Simulation summary

hybrid DFT (HSE06) run on monoclinic KHS (space group P2₁/m) finished: unit cell volume = 142.6 Å³, number of atoms in the cell = 6
DFT (r2SCAN) run on triclinic KNaPb₂O₃ (space group P1) finished: unit cell volume = 281.7 Å³, number of formula units Z = 2
MACE-MPA-0 (machine-learned potential) run on monoclinic ordered ZrGe₀.₅Si₁.₅N₄ (space group Pm) finished: unit cell volume = 182.3 Å³, number of atoms in the cell = 14
DFT (r2SCAN) run on CoBeSi (space group Pnma) finished: unit cell volume = 131.6 Å³, number of atoms in the cell = 12
PET-OMat-S (machine-learned potential) run on half-Heusler TiIrSb (space group F4̄3m) finished: unit cell volume (12 atoms) = 235.1 Å³
hybrid DFT (HSE06) run on trigonal Ta₄V₅ (space group P3̄m1) (remark: doubtful: it relaxed to a cell whose proportions differ from the given one's by over 8%) finished: unit cell volume (9 atoms) = 138.7 Å³, volume per atom = 15.41 Å³
SevenNet-l3i5 (machine-learned potential) run on orthorhombic Ti₂CoN (space group Cmcm) finished: unit cell volume = 181.5 Å³, number of atoms in the cell = 16, volume per atom = 11.34 Å³
r²SCAN+rVV10 run on tetragonal SrCuAgSb₂ (space group I4̄m2) finished: unit cell volume = 245.3 Å³, number of formula units Z = 2, volume per atom = 24.53 Å³
revTPSS run on Ti2GeC MAX phase (space group P63/mmc) finished: unit cell volume = 104.9 Å³, number of formula units Z = 2, volume per atom = 13.11 Å³
DFT (r2SCAN) run on orthorhombic Sr₅Ga₆ (space group Cmmm) finished: unit cell volume = 654.7 Å³, number of formula units Z = 2
PET-MAD-S 1.6 (machine-learned potential) run on hexagonal KSrCO₃F (space group P6̄m2) finished: unit cell volume = 111.8 Å³, number of atoms in the cell = 7
DFT (r2SCAN) run on monoclinic RuZnO₄ (space group P2/c) finished: unit cell volume = 127.1 Å³, number of formula units Z = 2, volume per atom = 10.59 Å³
WC run on tetragonal NbMoO₅ (space group P4/nmm) finished: unit cell volume (14 atoms) = 194.6 Å³, volume per atom = 13.90 Å³
hybrid DFT (HSE06) run on tetragonal NiRu₆Al (space group P4/mmm) finished: unit cell volume = 104.0 Å³, number of formula units Z = 1, volume per atom = 13.00 Å³
DFT-PBEsol run on LaPdGa5 (space group P4/mmm) finished: unit cell volume = 135.2 Å³, number of formula units Z = 1
DFT (r2SCAN) run on SrIr2P2 (space group C2/c) finished: unit cell volume (Z = 4) = 387.2 Å³
DFT-PBEsol run on tetragonal Ta₄NbMo₅ (space group P4/mmm) finished: unit cell volume = 163.2 Å³, number of formula units Z = 1
r²SCAN+U+rVV10 run on monoclinic Hg₂MnCl₆ (space group C2/m) finished: unit cell volume (Z = 2) = 443.0 Å³
DFT-PBEsol run on Ba (space group P6/mmm) (remark: doubtful) finished: unit cell volume (1 atom) = 57.53 Å³, volume per atom = 57.53 Å³
DFT (r2SCAN) run on CsTa16C8P4S8 (space group P-6m2) finished: unit cell volume (37 atoms) = 650.1 Å³, volume per atom = 17.57 Å³
DFT (r2SCAN) run on monoclinic Li₄CoTeO₆ (space group C2) finished: unit cell volume = 221.5 Å³, number of formula units Z = 2
r²SCAN+U run on triclinic Ca₁₆Cr₁₅TaO₄₈ (space group P1̄) finished: unit cell volume (Z = 1) = 849.6 Å³
SevenNet-0 (machine-learned potential) run on orthorhombic BaScO₂I (space group Cmcm) finished: unit cell volume = 500.2 Å³, number of formula units Z = 4
DFT-PBEsol run on wurtzite CdTe (space group P63mc) finished: unit cell volume = 136.9 Å³, number of atoms in the cell = 4